Computed values

Compound & Symmetry & Theory & Remark & Result \\
\hline
monoclinic Cs$_2$KRbAu$_2$P$_2$ & No. 6 & PBEsol & - & volume of the unit cell 250.6 Å³; number of formula units Z 1 \\
tetragonal KTiO$_3$ & No. 99 & PBEsol & - & conventional cell volume (5 atoms) 73.31 Å³ \\
monoclinic Ba$_2$NbN$_3$ & No. 15 & r2SCAN+rVV10 & - & unit cell volume 953.3 Å³; number of atoms in the cell 48 \\
monoclinic In$_4$Te$_3$S & No. 6 & PBEsol & - & unit cell volume 223.9 Å³; number of formula units Z 1 \\
tetragonal Ir$_2$HgGa & No. 131 & PBEsol & - & cell volume V (16 atoms) 246.2 Å³; volume per atom 15.39 Å³ \\
orthorhombic titanium(III) oxychloride (TiOCl) & No. 59 & revTPSS & it relaxed far from the starting structure & unit cell volume 121.3 Å³; number of formula units Z 2; volume per atom 20.22 Å³ \\
triclinic Cu$_7$Mn$_{11}$O$_{24}$ & No. 1 & r2SCAN+U+rVV10 & - & cell volume V 434.3 Å³; number of atoms in the cell 42; volume per atom 10.34 Å³ \\
triclinic PtS$_6$Br$_2$ & No. 2 & r2SCAN+rVV10 & - & unit cell volume (9 atoms) 215.9 Å³; volume per atom 23.99 Å³ \\
rhombohedral In$_3$Ga$_2$Al$_2$Sb$_7$ & No. 160 & LDA & - & volume of the conventional unit cell (hexagonal axes) 1293 Å³; number of formula units Z 3 \\
orthorhombic Sn$_3$GeSi$_2$ & No. 20 & GFN1-xTB (tight binding) & - & unit cell volume (Z = 4) 666.4 Å³ \\
tetragonal CrFeNi$_2$ & No. 99 & MACE-MPA-0 (machine-learned potential) & - & volume of the conventional unit cell 45.10 Å³; number of formula units Z 1; volume per atom 11.28 Å³ \\
Ga2Ge2O7 & C2/c & r2SCAN & - & unit cell volume 529.3 Å³; number of formula units Z 4 \\
orthorhombic Ge$_7$Si & No. 31 & LDA & - & cell volume V (16 atoms) 343.6 Å³; volume per atom 21.47 Å³ \\
tetragonal NaCa$_2$AsO & No. 123 & r2SCAN & - & unit-cell volume 96.75 Å³; number of formula units Z 1 \\
tetragonal TiNiSi$_2$ & No. 123 & LAK & - & volume of the unit cell (Z = 1) 51.38 Å³; volume per atom 12.85 Å³ \\
Ga2GeO5 & P-1 & r2SCAN & - & volume of the conventional unit cell 339.5 Å³; number of formula units Z 4; volume per atom 10.61 Å³ \\